rhombohedral ordered Hg0.5Zn0.5O [R-3m], -1.6% biaxial strain in the (10-10) plane
functional: HSE06
remark: doubtful: a label or description may not fit the structure that was computed
strain component in the direction normal to (10-10): 1.028 %

rhombohedral ReB2 [R-3m], +0.8% biaxial strain in the (10-10) plane
functional: r²SCAN
strain component in the direction normal to (10-10): -0.480 %